Compound	Symmetry	Method	Electronic DOS at the Fermi energy [per eV per atom]
tetragonal Cr8Rh	I4/mmm, #139	DFT (r2SCAN)	0.64
tetragonal TiNb5Ru10B4	P4/m, #83	DFT (r2SCAN)	0.24
orthorhombic NbPd5	Cmmm, #65	DFT (r2SCAN)	0.56
hexagonal Laves phase CaMg2	-	DFT (r2SCAN)	0.57
monoclinic HfZr2Fe2Pd2As4	Pm, #6	DFT (r2SCAN)	0.17
orthorhombic MgPd5Al2	Pbam, #55	DFT (r2SCAN)	0.22
monoclinic LaAu11Sn	C2/m, #12	DFT (r2SCAN)	0.29
Ti2CoNi	Amm2	DFT (r2SCAN)	0.79
tetragonal Mg3Ni	P4_2/mnm, #136	DFT (r2SCAN)	0.56
monoclinic La2Ir2Zn3	C2/m, #12	DFT (r2SCAN)	0.49
orthorhombic La2CoIr	Amm2, #38	DFT (r2SCAN)	0.64
Ti5GaSi2	I4/mcm	DFT (r2SCAN)	0.66
monoclinic Ni8AlGe2	C2/m, #12	DFT (r2SCAN)	0.74
tetragonal NiRh2Ir9	P4/mmm, #123	DFT (r2SCAN)	1.00
tetragonal La2ZnIn8	P4/mmm, #123	DFT (r2SCAN)	0.42